Simulation summary

At the DFT (r2SCAN) level, ScMoB4 [P6/mmm, #191] shows a L* value of 79, an a* value of 0.00, a CIE b* of 0.00 and a chroma in the CIE L*a*b* colour space of 0.00.
According to DFT (r2SCAN), MgCo4Ge6 [I-42m, #121] has a L* value of 75, an a* value of -2, a CIE b* of -1 and a chroma in the CIE L*a*b* colour space of 2.
According to DFT (r2SCAN), ZrNi4Al8 [I4/mmm] has a L* value of 76, an a* value of 2, a CIE b* of 3 and a chroma in the CIE L*a*b* colour space of 4.
At the DFT (r2SCAN) level, Pd2PtAg2 [R-3m, #166] shows a L* value of 85, an a* value of 1, a CIE b* of 4 and a chroma in the CIE L*a*b* colour space of 4.
According to DFT (r2SCAN), CuMn2S4 [Fd-3m] has a L* value of 65, an a* value of 12, a CIE b* of -6 and a chroma in the CIE L*a*b* colour space of 13.
According to DFT (r2SCAN), BaAg3Ga [Imma, #74] has a L* value of 82, an a* value of -3, a CIE b* of 8 and a chroma in the CIE L*a*b* colour space of 9.
According to DFT (r2SCAN), Ca6In5Sn [Cmmm, #65] has a L* value of 82, an a* value of 6, a CIE b* of 5 and a chroma in the CIE L*a*b* colour space of 8.
At the DFT (r2SCAN) level, ordered Zn2In0.5Ga0.5 [F-43m, #216] shows a L* value of 97, an a* value of 0.00, a CIE b* of 1 and a chroma in the CIE L*a*b* colour space of 1.